Simulation summary

Formula	Space group	Theory	Remark	Sommerfeld coefficient γ [mJ/(mol K²)]
Ba2O6RuZn	Fm-3m	PBEsol+DMFT	not the ground state	48.29